Simulation summary

Q: What does r2SCAN give for Ba6Mg11F34 [P-1]?
A: The energy above the hull (EAH) is 2 meV atom⁻¹, the energy of cohesion is 5.16 eV/atom and the theoretical density is 4.30 g/cm³.

Q: What does r²SCAN+rVV10 give for SnGeSe3 [P21/c]?
A: The energy above the hull (EAH) is 7 meV atom⁻¹, the energy of cohesion is 3.49 eV/atom, the theoretical density is 5.17 g/cm³ and the formation enthalpy with spin-orbit coupling is -0.360 eV/atom.

Q: What does r²SCAN+U give for CuMg30NiO32 [P4/mmm]?
A: The energy above the hull (EAH) is 7 meV atom⁻¹ and the theoretical density is 3.81 g/cm³.

Task: estimate the r2SCAN result for La2CuP2O [C2/m].
Answer: energy above the hull (EAH) 0.0 meV atom⁻¹, energy of cohesion 5.51 eV/atom and theoretical density 5.75 g/cm³

Q: What does r2SCAN give for SrVHTeO6 [P21/c]?
A: The energy above the hull (EAH) is 0.0 meV atom⁻¹, the energy of cohesion is 4.97 eV/atom, the theoretical density is 4.25 g/cm³ and the formation enthalpy with spin-orbit coupling is -2.150 eV/atom.

Task: estimate the r²SCAN+U result for GaCrRuO6 [P42nm].
Answer: energy above the hull (EAH) 26 meV atom⁻¹ and theoretical density 5.87 g/cm³

Task: estimate the r²SCAN+U result for Ce2TeF4 [R-3m].
Answer: energy above the hull (EAH) 0.0 meV atom⁻¹ and theoretical density 6.50 g/cm³

Q: What does r2SCAN give for tetragonal perovskite SrTaO2N?
A: The energy above the hull (EAH) is 48 meV atom⁻¹, the energy of cohesion is 6.67 eV/atom, the theoretical density is 8.07 g/cm³ and the formation enthalpy with spin-orbit coupling is -2.627 eV/atom.

Q: What does r2SCAN give for LiAg4F7 [P1]?
A: The energy above the hull (EAH) is 19 meV atom⁻¹, the energy of cohesion is 3.17 eV/atom and the theoretical density is 6.01 g/cm³.

Q: What does r²SCAN+rVV10 give for Cu2CdSnTe4 [I-42m]?
A: The energy above the hull (EAH) is 12 meV atom⁻¹, the energy of cohesion is 3.13 eV/atom, the theoretical density is 6.07 g/cm³ and the formation enthalpy with spin-orbit coupling is -0.236 eV/atom.
As measured, it has a density of 6.1318 g/cm³ (tetragonal, calculated from lattice parameters, X-ray diffraction).

Q: What does r²SCAN+rVV10 give for C18H12N6O4Zn [C2]?
A: The energy above the hull (EAH) is 240 meV atom⁻¹, the energy of cohesion is 5.27 eV/atom and the theoretical density is 1.75 g/cm³.

Q: What does r²SCAN+rVV10 give for Rb2AgBr3 [Pnma]?
A: The energy above the hull (EAH) is 0.0 meV atom⁻¹, the energy of cohesion is 3.03 eV/atom and the theoretical density is 4.24 g/cm³.